First-principles data

- MgCl2·2H2O (space group C2/m): r²SCAN+rVV10 electron effective mass for density of states calculations 0.41 m₀, NC (300 K) 6.7e+18 per cm³, energy difference between the first and second conduction bands 1.81 eV, hole effective mass mh* 1.9 m₀, hole density-of-states effective mass 3.0 m₀, Nv at room temperature 1.3e+20 per cm³
- trirutile ZnTa2O6: r2SCAN meta-GGA electron effective mass for density of states calculations 5.1 m₀, NC (300 K) 2.8e+20 per cm³, energy difference between the first and second conduction bands 0.00 eV, hole effective mass mh* 2.1 m₀, hole density-of-states effective mass 2.0 m₀, Nv at room temperature 7.2e+19 per cm³
- Li3Y2PuSe6 (space group C2/m): r2SCAN meta-GGA electron effective mass for density of states calculations 13 m₀, NC (300 K) 1.1e+21 per cm³, CB1–CB2 separation within the CBM spin channel 0.01 eV, hole density-of-states effective mass 20 m₀, Nv at room temperature 2.2e+21 per cm³, separation of the two highest valence bands in the VBM spin channel 0.11 eV
- CaMg30CoO32 (space group P4/mmm, #123): r²SCAN+U electron effective mass for density of states calculations 9.4 m₀, NC (300 K) 7.3e+20 per cm³, CB1–CB2 separation within the CBM spin channel 1.00 eV, absolute energy difference between the majority- and minority-spin conduction band edges 1.03 eV, hole effective mass mh* 2.1 m₀, hole density-of-states effective mass 3.5 m₀
- WTe3O12 (space group P2, #3): r2SCAN meta-GGA electron effective mass for density of states calculations 0.61 m₀, NC (300 K) 1.2e+19 per cm³, energy difference between the first and second conduction bands 0.79 eV, hole effective mass mh* 7.0 m₀, hole density-of-states effective mass 7.6 m₀, Nv at room temperature 5.2e+20 per cm³
- TlNpVO6 (space group C2, #5): r2SCAN meta-GGA electron effective mass for density of states calculations 5.2 m₀, NC (300 K) 3e+20 per cm³, CB1–CB2 separation within the CBM spin channel 0.22 eV, absolute energy difference between the majority- and minority-spin conduction band edges 0.42 eV, hole density-of-states effective mass 26 m₀, Nv at room temperature 3.3e+21 per cm³
- C12H10Br2O3 (space group P-1, #2): r²SCAN+rVV10 electron effective mass for density of states calculations 8.7 m₀, NC (300 K) 6.4e+20 per cm³, energy difference between the first and second conduction bands 0.00 eV, hole effective mass mh* 6.1 m₀, hole density-of-states effective mass 7.8 m₀, Nv at room temperature 5.5e+20 per cm³
- AtI (space group Cmcm, #63): r²SCAN+rVV10 electron effective mass for density of states calculations 1.8 m₀, NC (300 K) 5.8e+19 per cm³, energy difference between the first and second conduction bands 0.00 eV, hole effective mass mh* 0.40 m₀, hole density-of-states effective mass 3.3 m₀, Nv at room temperature 1.5e+20 per cm³
- ZrBr2Cl2 (space group P2/c): r²SCAN+rVV10 electron effective mass for density of states calculations 6.6 m₀, NC (300 K) 4.3e+20 per cm³, energy difference between the first and second conduction bands 0.00 eV, hole effective mass mh* 1.5 m₀, hole density-of-states effective mass 2.6 m₀, Nv at room temperature 1e+20 per cm³
- CsLiMoBr6 (space group C2, #5): r²SCAN+U+rVV10 electron effective mass for density of states calculations 4.7 m₀, NC (300 K) 2.5e+20 per cm³, CB1–CB2 separation within the CBM spin channel 2.01 eV, absolute energy difference between the majority- and minority-spin conduction band edges 1.45 eV, hole effective mass mh* 6.4 m₀, hole density-of-states effective mass 2.8 m₀
- Rb4Au2O (space group I4/mmm, #139): r2SCAN meta-GGA electron effective mass for density of states calculations 1.5 m₀, NC (300 K) 4.6e+19 per cm³, energy difference between the first and second conduction bands 0.40 eV, hole effective mass mh* 1.6 m₀, hole density-of-states effective mass 7.0 m₀, Nv at room temperature 4.7e+20 per cm³
- Ba2CePaS6 (space group P2_1/c, #14): r²SCAN+rVV10 electron effective mass for density of states calculations 20 m₀, NC (300 K) 2.2e+21 per cm³, CB1–CB2 separation within the CBM spin channel 0.00 eV, absolute energy difference between the majority- and minority-spin conduction band edges 0.01 eV, hole density-of-states effective mass 23 m₀, Nv at room temperature 2.7e+21 per cm³
- CaFe2F10 (space group Pc, #7): r²SCAN+U electron effective mass for density of states calculations 11 m₀, NC (300 K) 8.9e+20 per cm³, CB1–CB2 separation within the CBM spin channel 0.05 eV, hole effective mass mh* 3.1 m₀, hole density-of-states effective mass 9.1 m₀, Nv at room temperature 6.9e+20 per cm³
- MnB2I8 (space group C2/m): r²SCAN+U+rVV10 electron effective mass for density of states calculations 1.9 m₀, NC (300 K) 6.7e+19 per cm³, CB1–CB2 separation within the CBM spin channel 0.14 eV, hole effective mass mh* 1.2 m₀, hole density-of-states effective mass 1.6 m₀, Nv at room temperature 5e+19 per cm³
- Rb2Au2SeS (space group Amm2): r²SCAN+rVV10 electron effective mass for density of states calculations 0.71 m₀, NC (300 K) 1.5e+19 per cm³, energy difference between the first and second conduction bands 0.12 eV, hole effective mass mh* 1.0 m₀, hole density-of-states effective mass 1.1 m₀, Nv at room temperature 3.1e+19 per cm³
- Li2Pb3Cl8 (space group C2/m, #12): r²SCAN+rVV10 electron effective mass for density of states calculations 1.7 m₀, NC (300 K) 5.5e+19 per cm³, energy difference between the first and second conduction bands 0.39 eV, hole effective mass mh* 1.7 m₀, hole density-of-states effective mass 1.9 m₀, Nv at room temperature 6.8e+19 per cm³
- Y2Mo4O15 (space group P2_1/c, #14): r2SCAN meta-GGA electron effective mass for density of states calculations 3.4 m₀, NC (300 K) 1.6e+20 per cm³, energy difference between the first and second conduction bands 0.03 eV, hole effective mass mh* 12 m₀, hole density-of-states effective mass 12 m₀, Nv at room temperature 1.1e+21 per cm³
- CsK4ReO6 (space group C2/m): r2SCAN meta-GGA electron effective mass for density of states calculations 2.3 m₀, NC (300 K) 8.9e+19 per cm³, energy difference between the first and second conduction bands 0.26 eV, hole effective mass mh* 5.4 m₀, hole density-of-states effective mass 14 m₀, Nv at room temperature 1.4e+21 per cm³
- Ag2CdSiTe3Se (space group Cm, #8): r²SCAN+rVV10 electron effective mass for density of states calculations 0.11 m₀, NC (300 K) 9.4e+17 per cm³, energy difference between the first and second conduction bands 1.16 eV, hole effective mass mh* 0.58 m₀, hole density-of-states effective mass 1.6 m₀, Nv at room temperature 5.1e+19 per cm³
- Ba8RhP3Cl4 (space group R-3m): r²SCAN+rVV10 electron effective mass for density of states calculations 1.5 m₀, NC (300 K) 4.8e+19 per cm³, energy difference between the first and second conduction bands 0.00 eV, hole effective mass mh* 3.6 m₀, hole density-of-states effective mass 5.3 m₀, Nv at room temperature 3.1e+20 per cm³
- K2Zn3S4 (space group Ibam, #72): r2SCAN meta-GGA electron effective mass for density of states calculations 0.28 m₀, NC (300 K) 3.8e+18 per cm³, energy difference between the first and second conduction bands 0.72 eV, hole effective mass mh* 1.9 m₀, hole density-of-states effective mass 4.8 m₀, Nv at room temperature 2.6e+20 per cm³
- Cs3SnF7 (space group P4/mbm, #127): r2SCAN meta-GGA electron effective mass for density of states calculations 0.66 m₀, NC (300 K) 1.4e+19 per cm³, energy difference between the first and second conduction bands 0.85 eV, hole effective mass mh* 3.7 m₀, hole density-of-states effective mass 17 m₀, Nv at room temperature 1.7e+21 per cm³
- TlCaSeI (space group R3m, #160): r²SCAN+rVV10 electron effective mass for density of states calculations 3.2 m₀, NC (300 K) 1.4e+20 per cm³, energy difference between the first and second conduction bands 0.77 eV, hole effective mass mh* 0.52 m₀, hole density-of-states effective mass 0.58 m₀, Nv at room temperature 1.1e+19 per cm³
- SrAl3AmO7 (space group Cmm2): r2SCAN meta-GGA electron effective mass for density of states calculations 21 m₀, NC (300 K) 2.4e+21 per cm³, CB1–CB2 separation within the CBM spin channel 0.00 eV, hole density-of-states effective mass 23 m₀, Nv at room temperature 2.8e+21 per cm³, separation of the two highest valence bands in the VBM spin channel 0.00 eV
- C6H5N5 (space group P-1, #2): r²SCAN+rVV10 electron effective mass for density of states calculations 7.3 m₀, NC (300 K) 5e+20 per cm³, energy difference between the first and second conduction bands 0.02 eV, hole effective mass mh* 16 m₀, hole density-of-states effective mass 14 m₀, Nv at room temperature 1.3e+21 per cm³
- CsTl4Cl5 (space group Immm, #71): r²SCAN+rVV10 electron effective mass for density of states calculations 0.83 m₀, NC (300 K) 1.9e+19 per cm³, energy difference between the first and second conduction bands 0.18 eV, hole effective mass mh* 0.89 m₀, hole density-of-states effective mass 1.5 m₀, Nv at room temperature 4.5e+19 per cm³
- K3Sb2Cl9 (space group P-3m1): r²SCAN+rVV10 electron effective mass for density of states calculations 2.3 m₀, NC (300 K) 8.9e+19 per cm³, energy difference between the first and second conduction bands 0.00 eV, hole effective mass mh* 0.85 m₀, hole density-of-states effective mass 1.2 m₀, Nv at room temperature 3.1e+19 per cm³
- Y3CuSe6 (space group P2_1/m, #11): r2SCAN meta-GGA electron effective mass for density of states calculations 0.93 m₀, NC (300 K) 2.2e+19 per cm³, energy difference between the first and second conduction bands 0.03 eV, hole effective mass mh* 0.91 m₀, hole density-of-states effective mass 1.8 m₀, Nv at room temperature 6e+19 per cm³
- CuHgH2F6 (space group P2_1/c, #14): r2SCAN meta-GGA electron effective mass for density of states calculations 13 m₀, NC (300 K) 1.2e+21 per cm³, CB1–CB2 separation within the CBM spin channel 0.48 eV, hole density-of-states effective mass 21 m₀, Nv at room temperature 2.4e+21 per cm³, separation of the two highest valence bands in the VBM spin channel 0.65 eV
- C7H4BrN3O2 (space group P2_1/c, #14): r²SCAN+rVV10 electron effective mass for density of states calculations 4.8 m₀, NC (300 K) 2.6e+20 per cm³, energy difference between the first and second conduction bands 0.00 eV, hole effective mass mh* 1.8 m₀, hole density-of-states effective mass 2.6 m₀, Nv at room temperature 1.1e+20 per cm³
- Na3Ag5Br8 (space group R-3m, #166): r²SCAN+rVV10 electron effective mass for density of states calculations 0.26 m₀, NC (300 K) 3.4e+18 per cm³, energy difference between the first and second conduction bands 1.12 eV, hole effective mass mh* 0.70 m₀, hole density-of-states effective mass 2.5 m₀, Nv at room temperature 9.9e+19 per cm³
- Ba4Ag4Si2Te9 (space group Pbam, #55): r²SCAN+rVV10 electron effective mass for density of states calculations 0.76 m₀, NC (300 K) 1.7e+19 per cm³, energy difference between the first and second conduction bands 0.30 eV, hole effective mass mh* 0.34 m₀, hole density-of-states effective mass 0.32 m₀, Nv at room temperature 4.6e+18 per cm³